- tetragonal Al8 Cu4 Tb1 in I4/mmm, #139: DFT (r2SCAN) (remark: 4f moments left out) total magnetic moment per formula unit 0.00 μB
- tetragonal Ba24 O32 Ru1 Th1 Zr2 in P4/mmm, #123: DFT (r2SCAN) total magnetic moment 4.00 μB per formula unit